| formula | space group | functional | unit cell volume [Å³] | number of atoms in the cell |
|---|---|---|---|---|
| CaMn₂Si₄O₁₂ | P1̄, #2 | r²SCAN+U+rVV10 | 229.5 | 19 |